{"compound": "VCo₃", "space_group": "P6₃/mmc, #194", "method": "rVV10", "total spin moment [μB per formula unit]": 0.00}
{"compound": "Ta3VS10", "space_group": "P4mm", "method": "DFT (PBE)", "remark": "another spin order may be lower", "total spin moment [μB per formula unit]": 0.97}
{"compound": "Rb₃Ac₂Ta₃O₁₂", "space_group": "R3m, #160", "method": "r2SCAN meta-GGA", "total spin moment [μB per formula unit]": 0.00}
{"compound": "TiHf₂NbO₈", "space_group": "Cmm2, #35", "method": "DFT-LDA", "remark": "another spin order may be lower", "total spin moment [μB per formula unit]": 0.92}
{"compound": "GdB6", "space_group": "Pm-3m", "method": "LAK", "remark": "in its own antiferromagnetic order", "total spin moment [μB per formula unit]": 0.00}
{"compound": "nickel diphosphide", "space_group": "Pnma, #62", "method": "r2SCAN meta-GGA", "total spin moment [μB per formula unit]": 0.00}
{"compound": "Y4AgHg3", "space_group": "I4/mmm", "method": "DFT (PBEsol)", "total spin moment [μB per formula unit]": 0.00}
{"compound": "BaAu₂Po₂", "space_group": "Imm2, #44", "method": "r2SCAN+rVV10", "total spin moment [μB per formula unit]": 0.00}
{"compound": "Fe₂Pt₃Ni₃", "space_group": "Pmmm, #47", "method": "DFT (PBEsol)", "total spin moment [μB per formula unit]": 9.34}
{"compound": "Rh₂Pt₄Si₃", "space_group": "I4/mmm, #139", "method": "r2SCAN meta-GGA", "total spin moment [μB per formula unit]": 0.00}
{"compound": "LaCrTeO₆", "space_group": "P-31c, #163", "method": "r2SCAN+U", "total spin moment [μB per formula unit]": 0.00}
{"compound": "Ti₄Mn₄Al", "space_group": "Pmma, #51", "method": "r2SCAN meta-GGA", "total spin moment [μB per formula unit]": 4.58}
{"compound": "LiMg₂GaSe₄", "space_group": "I-4, #82", "method": "HSE06 hybrid DFT", "total spin moment [μB per formula unit]": 0.00}
{"compound": "PtCo₃SiS₂", "space_group": "R-3m, #166", "method": "DFT (PBEsol)", "remark": "another spin order may be lower", "total spin moment [μB per formula unit]": 2.51}
{"compound": "PbV₂SnO₆", "space_group": "Fm-3m, #225", "method": "DFT-LDA", "remark": "another spin order may be lower", "total spin moment [μB per formula unit]": 0.59}
{"compound": "NiP₂SnSe₆", "space_group": "C2, #5", "method": "HSE06 hybrid DFT", "remark": "another spin order may be lower", "total spin moment [μB per formula unit]": 2.00}
{"compound": "Mn4Co6SiGe", "space_group": "Amm2", "method": "TASK", "remark": "another spin order may be lower", "total spin moment [μB per formula unit]": 19.98}
{"compound": "Ba₅Sr₇Sc₂In₂Ir₄O₂₄", "space_group": "P2, #3", "method": "r2SCAN meta-GGA", "total spin moment [μB per formula unit]": 0.00}
{"compound": "CsKAgSb", "space_group": "Ama2, #40", "method": "r2SCAN+rVV10", "total spin moment [μB per formula unit]": 0.00}
{"compound": "gadolinium chromate(V)", "space_group": "I4₁/amd, #141", "method": "HSE12s", "total spin moment [μB per formula unit]": 8.00}
{"compound": "Be₁₂C₃N₄", "space_group": "R3, #146", "method": "DFT (PBE)", "total spin moment [μB per formula unit]": 0.00}
{"compound": "Te₂O₃F₂", "space_group": "P-1, #2", "method": "r2SCAN+D4", "total spin moment [μB per formula unit]": 0.00}
{"compound": "TiTaFe₂", "space_group": "P4/mmm, #123", "method": "r2SCAN meta-GGA", "total spin moment [μB per formula unit]": 1.05}
{"compound": "AsTe₂O₆F", "space_group": "Pmn2₁, #31", "method": "r2SCAN+D4", "total spin moment [μB per formula unit]": 0.00}
{"compound": "FeNi₃B₄", "space_group": "Amm2, #38", "method": "DFT (PBEsol)", "remark": "another spin order may be lower", "total spin moment [μB per formula unit]": 0.86}
{"compound": "Y₄CoPd₃Sb₄", "space_group": "P-43m, #215", "method": "r2SCAN+rVV10", "total spin moment [μB per formula unit]": 0.00}
{"compound": "CrTiTe₄", "space_group": "C2/m, #12", "method": "r2SCAN meta-GGA", "remark": "the magnetic order is undecided", "total spin moment [μB per formula unit]": 2.63}
{"compound": "delafossite AuAlO₂", "space_group": "R-3m, #166", "method": "vdW-DF-cx", "total spin moment [μB per formula unit]": 0.00}
{"compound": "Ti3W2C3N2", "space_group": "I4/mmm", "method": "r2SCAN meta-GGA", "total spin moment [μB per formula unit]": 0.00}
{"compound": "Li₃In₃Sn₂Si", "space_group": "Cc, #9", "method": "r2SCAN meta-GGA", "total spin moment [μB per formula unit]": 0.00}
{"compound": "Li₆Ni₂CuN₃", "space_group": "C2/m, #12", "method": "r2SCAN meta-GGA", "total spin moment [μB per formula unit]": 0.00}
{"compound": "Zr₂VWCo₂Si₄", "space_group": "C222, #21", "method": "mBEEF", "remark": "another spin order may be lower", "total spin moment [μB per formula unit]": 4.76}